Calculated properties

UTa3C2N2 (space group P-6m2) | DFT-r2SCAN | cell volume V: 187.7 Å³ | number of formula units Z: 2
AsCsF₇Sb (space group P1̄) | DFT-r2SCAN | cell volume V (Z = 2): 371.0 Å³ | volume per atom: 18.55 Å³
Ag₈Ga₂Zn₃ (space group C2/m) | DFT-r2SCAN | volume of the conventional unit cell: 451.9 Å³ | number of formula units Z: 2
ordered Zr₀.₅Hf₀.₅Cu (space group Pmma) | MACE-MPA-0 (machine-learned potential) | cell volume V: 140.3 Å³ | number of atoms in the cell: 8 | volume per atom: 17.54 Å³
CuNaSi (space group P6₃/mmc) | DFT-PBEsol | cell volume V (Z = 2): 117.3 Å³
Nb3MoCo2Cu2 (space group P4mm) | SevenNet-l3i5 (machine-learned potential) | unit-cell volume (8 atoms): 114.6 Å³
AlFeS₇Tb₃ (space group P6₃) | DFT-PBE | unit cell volume (Z = 2): 493.2 Å³
BaPdSn2 (space group Cmcm) | DFT-HSE06 | unit-cell volume: 446.1 Å³ | number of formula units Z: 4 | volume per atom: 27.88 Å³
AsInTeZn (space group R3m) | DFT-HSE06 | cell volume V (hexagonal axes): 345.6 Å³ | number of formula units Z: 3
CrF₇Sn (space group C222₁) | r2SCAN+U+rVV10 | cell volume: 420.8 Å³ | number of formula units Z: 4
InAlSb2 (space group Pmmn) | DFT-r2SCAN | cell volume V: 202.6 Å³ | number of formula units Z: 2
O₁₅V₈ (space group P1̄) | DFT-r2SCAN | volume of the conventional unit cell (46 atoms): 456.8 Å³
simple cubic antimony | PBE+SOC | cell volume: 30.13 Å³ | number of atoms in the cell: 1 | volume per atom: 30.13 Å³
MgS₃Zn₂ (space group Imm2) | SevenNet-l3i5 (machine-learned potential) | volume of the conventional unit cell: 254.0 Å³ | number of atoms in the cell: 12
trigonal Se (space group P3221) | DFT-PBE | unit cell volume: 89.64 Å³ | number of atoms in the cell: 3
V3BC (space group Cmcm) | MACE-MPA-0 (machine-learned potential) | unit cell volume: 201.4 Å³ | number of atoms in the cell: 20
As₄Li₄MgZn₃ (space group P4̄3m) | PET-OMAD-S (machine-learned potential) | volume of the conventional unit cell (12 atoms): 210.8 Å³
rubidium hexafluoroarsenate (space group R3̄) | PET-OMat-S+D3(BJ) (machine-learned potential) | unit-cell volume (hexagonal axes): 393.9 Å³ | number of atoms in the cell: 24
C₈Ge₃Sn (space group P3m1) | PET-MAD-S 1.6 (machine-learned potential) | unit-cell volume: 126.2 Å³ | number of formula units Z: 1 | volume per atom: 10.52 Å³
Fe₂KP₂ (space group I4/mmm) | r2SCAN+rVV10 | volume of the unit cell: 190.9 Å³ | number of formula units Z: 2 | volume per atom: 19.09 Å³
CaYSb (space group P4/nmm) | DFT-r2SCAN | cell volume V: 180.5 Å³ | number of atoms in the cell: 6
chalcopyrite cadmium silicon phosphide | DFT-r2SCAN | unit cell volume: 339.7 Å³ | number of formula units Z: 4
Zr2CoNi3Si4 (space group C222) | DFT-r2SCAN | cell volume V (Z = 2): 271.0 Å³
trigonal barium disilicide | PET-OMat-S (machine-learned potential) | unit cell volume (Z = 1): 77.24 Å³